formula; symmetry; case; expt.; functional; remark; result
zinc-blende MgSe; F-43m; -; "MgSe (phase not stated): refractive index 2.42 (at 589 nm); MgSe (rock salt, Fm-3m): electronic permittivity 5.9"; DFT (PBEsol); -; "mean electronic relative permittivity 4.730; long-wavelength refractive index (mean over directions) 2.175; birefringence (extraordinary less ordinary index) 0.000"
Rb3K3Hg3TeSe2; Imm2, orthorhombic; -; -; DFT (PBEsol); -; "mean electronic relative permittivity 6.630; long-wavelength refractive index (mean over directions) 2.575"
CsRbCaBrI3; Imm2, orthorhombic; on the lattice of CsRbCaClI3; -; DFT (r2SCAN); -; "mean electronic relative permittivity 2.961; long-wavelength refractive index (mean over directions) 1.721"
Ca2InSbO6; C2/m, monoclinic; +0.8% biaxial strain in the (100) plane; -; r²SCAN+D3(BJ)-ATM; -; "mean electronic relative permittivity 3.888; long-wavelength refractive index (mean over directions) 1.972"
ordered Na2Se0.5S0.5; Pmmn, orthorhombic; 2 + 2 superlattice; -; DFT (PBEsol); -; "mean electronic relative permittivity 3.767; mean lattice thermal conductivity at 300 K 2.915 W/(m K); mean lattice thermal conductivity at 300 K with a single isotope of each element 2.931 W/(m K); long-wavelength refractive index (mean over directions) 1.941"
ordered Na3AlAs1.5P0.5; Cm, monoclinic; -; -; DFT (PBEsol); doubtful; "mean electronic relative permittivity 7.479; long-wavelength refractive index (mean over directions) 2.735"
hafnium oxide; Pbcn, orthorhombic; -; HfO2 (phase not stated): electronic permittivity 4 (refractive index squared), refractive index 1.95 (infrared); DFT (PBEsol); -; "mean electronic relative permittivity 4.791; long-wavelength refractive index (mean over directions) 2.189"
pyrochlore Lu2Ti2O7; Fd-3m; -0.5% uniaxial strain along [001]; -; DFT (PBEsol); -; "mean electronic relative permittivity 6.092; long-wavelength refractive index (mean over directions) 2.468; birefringence (extraordinary less ordinary index) -0.006"
Ba3Ca3SeS5; Cm; -; -; DFT (PBEsol); -; "mean electronic relative permittivity 5.322; long-wavelength refractive index (mean over directions) 2.307"
Cd2InPN4; Pmn21, orthorhombic; on the lattice of Mg2InPN4; -; EV93; doubtful; "mean electronic relative permittivity 5.609; long-wavelength refractive index (mean over directions) 2.368"
ordered RbSrAs0.5Sb0.5; P4mm, tetragonal; -; -; DFT (PBEsol); doubtful; "mean electronic relative permittivity 6.253; long-wavelength refractive index (mean over directions) 2.501"
rubidium hexabromotitanate(IV); I4/m, tetragonal; on the lattice of Rb2ZrBr6; -; DFT (PBEsol); -; "mean electronic relative permittivity 3.949; long-wavelength refractive index (mean over directions) 1.987"
Rb2SCl4IBr; I4mm, tetragonal; -; -; SOGGA; -; "mean electronic relative permittivity 4.449; long-wavelength refractive index (mean over directions) 2.109"
AgIrS2; P-3m1, trigonal; -; -; GAM; doubtful; "mean electronic relative permittivity 14.95; long-wavelength refractive index (mean over directions) 3.866"
Al2PTaO8; Cmmm, orthorhombic; -; -; DFT-LDA; doubtful; "mean electronic relative permittivity 4.382; long-wavelength refractive index (mean over directions) 2.093"
TlHfS2Cl; P21/m, monoclinic; +3% uniaxial strain along [010], other dimensions held; -; DFT (PBEsol); doubtful; "mean electronic relative permittivity 6.793; long-wavelength refractive index (mean over directions) 2.606"